Calculated properties

Within B3LYP, Cs2AgInCl6 double perovskite (space group Fm-3m) is found to have a unit cell volume of 1258 Å³ and a number of atoms in the cell of 40.
tetragonal Ba4SnF10 (space group I4/m) was studied in SevenNet-l3i5 (machine-learned potential), where its volume of the unit cell equals 596.5 Å³, its number of formula units Z equals 2 and its volume per atom equals 19.88 Å³.
Within MACE-MPA-0 (machine-learned potential), orthorhombic Co5As (space group Cmmm) is found to have a cell volume V (Z = 2) of 135.1 Å³.
tetragonal V3Ni3Pt4Be2 (space group I-4m2) was studied in r2SCAN, where its volume of the conventional unit cell (Z = 2) equals 303.6 Å³.
LiCdH2 (space group P4/mmm) was studied in LDA, where its volume of the conventional unit cell (Z = 1) equals 43.88 Å³.
ZrSc3Ag4Ga4 (space group C2/m) was studied in r2SCAN, where its unit-cell volume equals 441.5 Å³, its number of formula units Z equals 2 and its volume per atom equals 18.40 Å³.
W4SO7 (space group R3) was studied in PBEsol, where its cell volume (hexagonal axes, 36 atoms) equals 385.8 Å³.
Within r2SCAN+D3(BJ)-ATM, rhombohedral Y3TiO6 (space group R3) is found to have a unit cell volume (hexagonal axes, Z = 3) of 398.5 Å³.
Within rVV10, rhombohedral ZrSn2S6 (space group R-3) is found to have a volume of the conventional unit cell (hexagonal axes) of 641.5 Å³ and a number of atoms in the cell of 27.
2H-GaAs was studied in r2SCAN-L, where its conventional cell volume equals 91.26 Å³ and its number of formula units Z equals 2.
Within PBEsol, rhombohedral InGa5NP4As (space group R3) is found to have a cell volume (hexagonal axes, Z = 3) of 703.7 Å³ and a volume per atom of 19.55 Å³.
Within PBE, orthorhombic ZrTi2N3 (space group Immm) is found to have a unit cell volume of 126.3 Å³, a number of formula units Z of 2 and a volume per atom of 10.52 Å³.